When InMn2O5 [Cmcm] is calculated with HSE06, the calculated band gap is 0.00 eV.